Simulation summary

Q: What does DFT (r2SCAN) give for orthorhombic vanadyl arsenate [Pnma]?
A: The nearest-neighbour bond length d(V–O) is 1.57 Å and the nearest-neighbour bond length d(As–O) is 1.67 Å.

Q: What does r2SCAN+rVV10 give for trigonal RbAgZrCl6 [P-31c]?
A: The nearest-neighbour bond length d(Zr–Cl) is 2.48 Å, the nearest-neighbour bond length d(Ag–Cl) is 2.74 Å and the nearest-neighbour bond length d(Rb–Cl) is 3.22 Å.

Q: What does DFT (r2SCAN) give for orthorhombic Ta5Mn [Cmmm]?
A: The nearest-neighbour bond length d(Ta–Mn) is 2.77 Å and the distance between nearest tantalum atoms is 2.79 Å.

Task: estimate the DFT (r2SCAN) result for tetragonal Sr2CuRuO6 [I4/m].
Answer: nearest-neighbour bond length d(Cu–O) 1.87 Å, nearest-neighbour bond length d(Ru–O) 1.94 Å and nearest-neighbour bond length d(Sr–O) 2.61 Å